Simulation summary

r2SCAN gives Cu₁₁Ga₉ [C2/m] a Cu 3d PDOS at E_F (states/eV/Cu atom) of 0.083, a Ga 4s PDOS at E_F (states/eV/Ga atom) of 0.076 and a Ga 4p PDOS at E_F (states/eV/Ga atom) of 0.28.
r2SCAN predicts that Gd₂SCl₄ [C2/c] (at 300 K) has a Λ_median of heat-carrying phonons of 15 nm, a median group velocity of heat-carrying phonons of 2.2 km/s and a median relaxation time of heat-carrying phonons of 5.5 ps.
r2SCAN+rVV10 predicts that CdFe₂SiP [I4mm] (remark: doubtful: the average over energy may be far from the value at the Fermi level itself, and can even change the other way) has a density of electronic states g(E) within roughly 0.2 eV on either side of the Fermi level of 0.783 states/eV per atom.
r2SCAN predicts that Hf₄AlSn [I422] has a real relative permittivity (n² − k²) at 633 nm of 5.3 and an imaginary part of the dielectric constant at a wavelength of 633 nm of 15.
r2SCAN with spin–orbit coupling predicts that MnPt₇Sb₂ [I4/mmm] has an anisotropy constant K of -2.53 MJ/m³ and an anisotropy energy E_ani of -2.8 meV per magnetic atom.
r2SCAN gives CaIrTeO₆ [P3̄1c] a V_zz at the O nucleus of -12.3 ×10²¹ V/m², an EFG asymmetry parameter η at the O site of 0.68, a magnitude of C_Q(O) of 7.64 MHz and a highest nuclear quadrupole resonance frequency of oxygen of 2.13 MHz.
r2SCAN+rVV10 predicts that Y₂In₃UTe₆ [C2/m] has a net spin moment of 0.00 μB/atom.
r2SCAN gives Cr₄GaAl [P4/mmm] an Al 3p electron count per atom (filled states) of 2.4 and an occupied Al 3p band center relative to the Fermi level of -3.79 eV.
r2SCAN+U predicts that the (013) surface of inverse spinel NFO [Imma] has a γ_surf of 1.61 J m⁻².
r2SCAN+U predicts that cobalt(III) fluoride (CoF₃) [C222] has an energy above the convex hull of 23 meV per atom and a crystal density of 3.49 g/cm³. As measured, CoF3 (R-3c) has a density of 3.89 g/cm³ (293 K).
r2SCAN predicts that Y₃TiGa₁₂ [P4/mmm] has a plasma frequency of 5.23 eV, an rms band velocity at the Fermi level of 7.22 ×10⁵ m/s, a product of resistivity and mean free path of 14.4 ×10⁻¹⁶ Ω m², a min. plasma freq. of 4.76 eV, an ω_p,max of 5.45 eV and a resistivity–mean free path product along the best axis of 13.3 ×10⁻¹⁶ Ω m².
r2SCAN predicts that CaMgTi₄O₈ [Amm2] has a mean bond length at the Mg site for 6-fold coordination of 2.187 Å.
r2SCAN+rVV10 with HSE06 band edges gives Au (111) on top of Bi₂O₃ (1̄01) an n-type Schottky barrier height of 2.16 eV.
r2SCAN gives Ti₄Rh₁₅Sn [P4/mmm] a CIELAB lightness of 84, a CIELAB a* (+ red, − green) of 2, a b* coordinate in CIELAB colour space of -3 and a chroma C* of 4.
r2SCAN predicts that SrAuScSe₃ [P2₁/m] has an incompressibility of 53 GPa.
vdW-DF2 gives MnGa₄ [Im3̄m] a volume of 20.0 Å³/atom.